Calculated properties

With r²SCAN+rVV10, we obtain for PuHfCl₆ (No. 12) an ω_p of 0.66 eV, a √⟨v_F²⟩ of 1.61 ×10⁵ m/s, an interconnect figure of merit ρλ of 206 ×10⁻¹⁶ Ω m², a ħω_p,min of 0.27 eV, a largest principal value of ω_p of 1.06 eV and a ρ_0λ along the best axis of 81.2 ×10⁻¹⁶ Ω m².

Calculations on BaTaN₂ (No. 64) with r²SCAN shifted to the HSE06 gap yield a RI at 589 nm (along a) of 2.31, a refractive index at 589 nm for light polarized along b of 2.45 and a c-axis refractive index at 589 nm of 0.92.